- MgP2O6 (C2/m): HSE (remark: doubtful) hole conductivity effective mass (directional harmonic mean) 1.837 m0
- MgLi2SiTe4 (I-42m): r²SCAN (remark: doubtful) hole conductivity effective mass (directional harmonic mean) 1.006 m0
- InGaAl2N4 (P-42m): r²SCAN hole conductivity effective mass (directional harmonic mean) 0.515 m0
- Mg2Sn2PAs3 (C2): optB86b-vdW hole conductivity effective mass (directional harmonic mean) 0.154 m0
- ZnCd4S2Se3 (Imm2): r²SCAN hole conductivity effective mass (directional harmonic mean) 0.299 m0
- PbZn3S4 (P-43m): GGA-PBEsol hole conductivity effective mass (directional harmonic mean) 0.817 m0, C11 78.77 GPa, C12 55.01 GPa, C44 -1.31 GPa
- 1T-PtS2 (P-3m1), +2.25% shear strain between [11-20] and [0001]: TASK (remark: doubtful) hole conductivity effective mass (directional harmonic mean) 0.537 m0
- Ra3Sr3Te2O4 (P-1): r²SCAN (remark: doubtful) hole conductivity effective mass (directional harmonic mean) 0.749 m0
- NaLaLiInCl6 (R3): r²SCAN hole conductivity effective mass (directional harmonic mean) 3.575 m0, maximum zone-centre phonon frequency ω_max of the modelled cell 253.9 cm^-1
- AgBr (P63mc), under 3 GPa pressure: GGA-PBEsol hole conductivity effective mass (directional harmonic mean) 0.415 m0 [experiment: AgBr (Fm-3m) at ambient pressure: hole mass = 1.71 m_e (single crystal, polaron mass; one of two values from band anisotropy, cyclotron resonance)]
- MgLaNO (Pmc21): GGA-PBEsol (remark: doubtful) hole conductivity effective mass (directional harmonic mean) 1.133 m0
- K2CaPbO4 (P2/m): r²SCAN hole conductivity effective mass (directional harmonic mean) 1.728 m0
- C10H4Cl2N4Se4 (P21/c), with the lattice vectors of C10H4Cl2N4S4: rVV10 hole conductivity effective mass (directional harmonic mean) 1.613 m0
- Sr4ZnCdGe4O2S12 (P-4): LDA (remark: doubtful) hole conductivity effective mass (directional harmonic mean) 1.594 m0
- SrPbSnO4 (Cmcm): r²SCAN (remark: doubtful) hole conductivity effective mass (directional harmonic mean) 1.174 m0
- Pb3Cd2Te5 (R-3m): r²SCAN (remark: doubtful: the gap is so narrow that the bands may be inverted) hole conductivity effective mass (directional harmonic mean) 0.586 m0
- CdBr3 (C2): TASK hole conductivity effective mass (directional harmonic mean) 2.238 m0
- SnGe2SiO8 (C2/m): LDA hole conductivity effective mass (directional harmonic mean) 1.339 m0
- Mg2NiO4 (Cmmm), with the lattice vectors of Mg2PdO4: r²SCAN (remark: doubtful) hole conductivity effective mass (directional harmonic mean) 4.643 m0
- AlBN2 (P-4m2): LDA (remark: doubtful) hole conductivity effective mass (directional harmonic mean) 0.918 m0
- AlBiO3 (C2/m), with the lattice vectors of ScBiO3: r²SCAN hole conductivity effective mass (directional harmonic mean) 1.989 m0
- C6I6 (P21/c), (001) plane strained biaxially by -1.5%: LDA hole conductivity effective mass (directional harmonic mean) 1.627 m0
- NaGaH4 (F-43m): PBEsol+D3(BJ) hole conductivity effective mass (directional harmonic mean) 0.651 m0
- half-Heusler ThRhSb: GGA-PBEsol hole conductivity effective mass (directional harmonic mean) 0.255 m0, isotropic shear modulus μ (Hill approximation) 47.36 GPa, E_VRH 126.2 GPa, C11 215.6 GPa, C12 79.81 GPa
- LiGaSe2 (P-4m2): MGGAC (remark: doubtful) hole conductivity effective mass (directional harmonic mean) 0.635 m0
- IrAlS (Pmn21): AM05 hole conductivity effective mass (directional harmonic mean) 0.440 m0
- LiCdPO4 (I-4): GGA-PBEsol hole conductivity effective mass (directional harmonic mean) 3.586 m0, isotropic shear modulus μ (Hill approximation) 20.62 GPa, E_VRH 55.57 GPa, C11 86.50 GPa, C12 45.32 GPa
- MgZnSn2P4O16 (C2/m): r²SCAN hole conductivity effective mass (directional harmonic mean) 1.972 m0, ΔE_mix vs. C2/m MgSnP2O8 and C2/m ZnSnP2O8 0.582 meV atom⁻¹
- PbCd4Se5 (Imm2): LDA hole conductivity effective mass (directional harmonic mean) 2.152 m0
- CuNb2O6 (P-1): r²SCAN (remark: not the ground state) hole conductivity effective mass (directional harmonic mean) 1.262 m0, isotropic shear modulus μ (Hill approximation) 52.81 GPa, E_VRH 136.6 GPa, maximum zone-centre phonon frequency ω_max of the modelled cell 866.5 cm^-1, maximum spin magnetic moment on a single atom 0.692 Bohr magnetons, Voigt-Reuss-Hill Poisson ratio ν_VRH 0.294
- MgPb2I6 (C2/m): r2SCAN+rVV10 (remark: doubtful) hole conductivity effective mass (directional harmonic mean) 0.948 m0
- LaY2Sc3O9 (Cm): GGA-PBEsol (remark: doubtful) hole conductivity effective mass (directional harmonic mean) 4.965 m0